At the r2SCAN level, the 119Sn Mössbauer spectrum of Ca2SnO4 (Cmce) shows a Sn Mössbauer isomer shift with respect to CaSnO$_3$ or SnO$_2$ of 0.09 mm/s, a Sn Mössbauer ΔE$_Q$ of 0.66 mm/s, a principal EFG component V$_{zz}$ at the Sn site of -7.71 ×10²¹ V/m² and an electric field gradient asymmetry η at the tin nucleus of 0.48.
According to r2SCAN + SOC, CoCrSi$_2$ (P2$_1$) has a net spin magnetization of 0.20 T.
At the r2SCAN level, Nb$_4$C$_2$SbS (P$\bar{6}$m2) shows a per-atom electron population of the occupied Nb(4d) states of 4.1, an occupied Nb 4d band center relative to the Fermi level of -3.75 eV, a per-atom electron population of the occupied C(2p) states of 3.2, an occupied C 2p band center relative to the Fermi level of -4.78 eV, a per-atom electron population of the occupied Sb(5s) states of 1.5 and an occupied Sb 5s band center relative to the Fermi level of -10.25 eV.
At the LDA level, AuHfB$_4$ (P6/mmm) shows a density of electronic states g(E) within roughly 0.2 eV on either side of the Fermi level of 0.320 states/eV per atom.
According to MACE-MPA-0 (machine-learned potential), CdPbSTe (R3m) (under biaxial strain of -1.5% in the (0001) plane) has a strain energy of 2.561 meV atom⁻¹ and a mean in-plane normal stress in the tension-positive convention of -0.978 GPa.
According to HSE06, Ba16CaPt7O24 (Amm2) has a computed bandgap energy of 1.74 eV.
At the r2SCAN level, YPdSn2 (P4/nmm) shows a principal EFG component V$_{zz}$ at the Y site of 0.54 ×10²¹ V/m², an electric field gradient asymmetry η at the yttrium nucleus of 0.00, a principal EFG component V$_{zz}$ at the Pd site of -1.75 ×10²¹ V/m², an electric field gradient asymmetry η at the palladium nucleus of 0.00, a magnitude of the Pd quadrupole coupling constant of 27.9 MHz and a frequency of the uppermost Pd NQR line of 8.37 MHz.
At the r2SCAN+rVV10 level, SnTiSe$_4$ (C2/m) shows a formation energy from the elements of -0.81 eV/atom.